Calculations on LaY2O4 in Cmcm (+1.5% biaxial strain in the (001) plane, other dimensions held) with HISS yield a strain energy of 7.467 meV atom⁻¹ and a mean in-plane stress (negative in compression) of 5.316 GPa.

Calculations on SSe$_2$TeZn$_4$ in No. 25 (strained +1.2% in shear between [100] and [010]) with Stillinger-Weber (force field) yield a strain energy of 0.264 meV atom⁻¹ and a shear stress component of 0.298 GPa.